Compound  Space group  Method  Result
UPt5Al2  I4/mmm  GGA-PBEsol  volume of the conventional unit cell 253.2 Å³; number of formula units Z 2
LaMo5ReSe2S6  P1  r²SCAN  volume of the conventional unit cell 291.8 Å³; number of formula units Z 1
NaZr2AsTe2  R-3m  BEEF-vdW  volume of the conventional unit cell (hexagonal axes, 18 atoms) 461.5 Å³
Mg3Be2Se4Te  R3m  GGA-PBEsol  volume of the conventional unit cell (hexagonal axes) 701.7 Å³; number of atoms in the cell 30